First-principles data

We ran r2SCAN on EuCu (Pnma) and found that its shear modulus is 17.7 GPa, its Young's modulus is 46.0 GPa, its Poisson's ratio is 0.30, its density ρ is 7.22 g/cm^3, its bulk modulus is 37.3 GPa and its universal elastic anisotropy index is 0.21.
We ran r2SCAN on N2O3Sc4 (C2/m, #12) and found that its formation enthalpy is -2.9 eV per atom.
We ran r2SCAN on Ba5In6 (P-6m2) and found that its mean Bader effective charge QB of Ba is 1.09 e and its mean Bader effective charge QB of In is -0.91 e.
When SiTe2 (I41/a) is calculated with HSE06, the theoretical electronic band gap is 1.9 eV.
When Ag6Al9La2 (P6/mmm, #191) is calculated with r2SCAN, the mean Bader effective charge QB of La is 1.46 e, the mean Bader effective charge QB of Ag is -1.25 e and the mean Bader effective charge QB of Al is 0.51 e.
We ran r2SCAN on InScYZn (F-43m, #216) and found that its N(E) within ~0.2 eV of EF is 0.684 states/eV per atom, its average Fermi velocity is 3.343 10⁵ m/s, its Drude ħω_p (rms average over x, y and z) is 3.318 eV and its directionally averaged resistivity–mean free path product is 17.96 10⁻¹⁶ Ω m².
When UNb3O10 (Fddd) is calculated with r2SCAN+U, the U-site μ_spin magnitude (incl. SOC) is 0.72 μB and the total spin moment (SOC included) is 0.94 μB per formula unit.
When the (001) surface of Ta2VRe2 (I4/mmm) is calculated with r2SCAN, the surface energy σ is 3.5 J m-2.
We ran r2SCAN+rVV10 on KNNa (C2/m, #12) and found that its formation enthalpy is -0.1 eV per atom.
When wolframite-type MgMoO4(0 1 0) surface (terminated by 2 O, with Mg beneath, from the bulk band edges) is calculated with r2SCAN, the VBM depth below vacuum is 7.1 eV.
We ran r2SCAN+rVV10 on BaCaCl8Sn2 (P-1, #2) and found that its formation enthalpy is -2.0 eV per atom.
When I4/mmm Pt2Si(112) on Pm-3m ScRh3(110) is calculated with r2SCAN+rVV10, the work of separation W_sep is 4.30 J m-2, the shortest film–substrate distance is 2.35 Å and the work function of Pt2Si minus that of ScRh3 is 0.97 eV.
We ran HSE06 + spin-orbit coupling on the InxAl1−xAs (x = 0.75)/AlSb heterojunction, (001) orientation, at the in-plane lattice constant of GaSb and found that its conduction band offset of AlSb with respect to In0.75Al0.25As is 1.087 eV, its valence band offset of In0.75Al0.25As with respect to AlSb is -0.262 eV, its theoretical bandgap of In0.75Al0.25As is 0.631 eV and its theoretical bandgap of AlSb is 1.456 eV.
We ran r2SCAN with HSE06 band edges on an O vacancy (VO) in Mg3Nb2O8 (Cmce, #64) (Wyck. 8f, x/a = 0, y/b = 0.24, z/c = 0.23) (remark: further charges may be stable) and found that its ZPL energy for hole capture by the +1 charge state is 4.22 eV, its structural relaxation energy after a defect of charge +1 captures a hole is 0.94 eV, its average phonon energy for hole capture in charge state +1 is 76 meV, its lower bound to the Huang-Rhys S factor for hole capture at a centre in charge state +1 is 12.3, its crossing-point barrier for nonradiative multiphonon hole capture by the center in charge state +1 is 2.85 eV and its Eem (radiative h⁺ capture, initial charge +1) is 3.28 eV.
When HfZrCoSi2 (C2/m) is calculated with r2SCAN, the logarithmic volume derivative of the magnetic moment is 2.56 and the bulk modulus is 166 GPa.
We ran r2SCAN+rVV10 on Cu2GeSTe3Zn (Cm, #8) and found that its Cu 3d partial density of states at the Fermi level per eV per Cu atom is 0.013, its Zn 3d partial density of states at the Fermi level per eV per Zn atom is 0.001, its Ge 4s partial density of states at the Fermi level per eV per Ge atom is 0.006, its Ge 4p partial density of states at the Fermi level per eV per Ge atom is 0.001, its Te 5s partial density of states at the Fermi level per eV per Te atom is 0.00 and its Te 5p partial density of states at the Fermi level per eV per Te atom is 0.019.
We ran r2SCAN with HSE06 band edges on substitutional N on the S site (NS) in CuGaMg2S4 (I-42m, #121) (in the growth regime where the defect forms most readily) (remark: further charges may be stable) and found that its charge-state 0 formation energy (EF at the VB maximum) is 2.39 eV and its charge-state -1 formation energy (EF at the VB maximum) is 3.43 eV.
When F6Fr2IrRb (Fm-3m, #225) is calculated with r2SCAN shifted to the HSE06 gap, the direct-transition absorption onset at α = 10 × 10⁴ cm⁻¹ is 8.74 eV, the direct-transition absorption coefficient α(589 nm) is 0.00 per μm and the ideal solar cell efficiency for a 0.5 μm thick absorber with direct absorption only is 0.0 %.
We ran r2SCAN on Cr4IrV5 (P4/mmm, #123) and found that its Drude plasma frequency is 4.05 eV, its root mean square (RMS) electron velocity on the Fermi surface is 3.67 ×10⁵ m/s, its figure of merit ρ0λ is 12.7 ×10⁻¹⁶ Ω m², its lowest plasma frequency ωp is 2.94 eV, its largest principal plasma frequency is 4.50 eV and its figure of merit ρλ along the optimal transport axis is 10.4 ×10⁻¹⁶ Ω m².
We ran r2SCAN on Nb2O15P4 (P21, #4) (remark: signs depend on the cell's orientation) and found that its linear EO (Pockels) coefficient r22 is 0.66 pm/V, its linear EO (Pockels) coefficient r63 is -0.42 pm/V, its linear EO (Pockels) coefficient r43 is 0.26 pm/V, its linear EO (Pockels) coefficient r61 is 0.26 pm/V, its linear EO (Pockels) coefficient r32 is 0.22 pm/V and its linear EO (Pockels) coefficient r52 is -0.08 pm/V.
We ran r2SCAN+U on BaCu4O16SrV4 (I-42d, #122) and found that its frequency of the highest optical mode at q = 0 neglecting LO–TO splitting is 928 1/cm, its relative contribution of the strongest band to the total infrared intensity is 25 %, its IR intensity of the strongest mode is 5378 km/mol per formula unit, its summed intensity of all IR-active modes per unit volume is 65.40 km/mol per Å³ and its ν (strongest IR line) is 778 1/cm.
We ran r2SCAN+rVV10 on P213 ZrOS(110) grown on Pm-3m BaSnO3(110) and found that its work of separation W_sep is 1.84 J m-2, its shortest film–substrate distance is 2.06 Å and its dipole potential step across the interface is 1.10 eV.
We ran r2SCAN + spin-orbit coupling on holes in YGaO3 (P63/mmc) and found that its thermopower at 300 K for a doping level of 1e+18 cm⁻³ is 590 uV/K, its thermopower at 300 K for a doping level of 1e+19 cm⁻³ is 394 uV/K, its thermopower at 300 K for a doping level of 1e+20 cm⁻³ is 208 uV/K and its thermopower at 300 K for a doping level of 1e+21 cm⁻³ is 81 uV/K.
We ran LDA on HfMgSc (P4/nmm, #129) and found that its N(E) within ~0.2 eV of EF is 0.939 states/eV per atom.